Simulation summary

MACE-MPA-0 (machine-learned potential) predicts that La2Cr4SiGe3C2 in I4mm has a volume of the unit cell (24 atoms) of 366.5 Å³.

PET-OMat-S (machine-learned potential) gives the titanium cobalt lead silicide TiCo$_{6}$Pb$_{3}$Si$_{3}$ in P3m1 a volume of the unit cell of 191.5 Å³, a number of formula units Z of 1 and a volume per atom of 14.73 Å³.

LDA predicts that KTi2CP in P4mm has a volume of the unit cell of 103.7 Å³, a number of atoms in the cell of 5 and a volume per atom of 20.73 Å³.

r2SCAN, at 300 K with vibrations gives BaSO$_{4}$ in Pnma a volume of the unit cell of 356.2 Å³ and a number of atoms in the cell of 24.